When ZrVNi4Ga2 (P4/mmm, no. 123) is calculated with DFT (PBEsol), the cell volume (8 atoms) is 102.4 Å³. We ran r2SCAN+rVV10 on LiEuSb (P-6m2) and found that its cell volume (Z = 1) is 79.77 Å³ and its volume per atom is 26.59 Å³.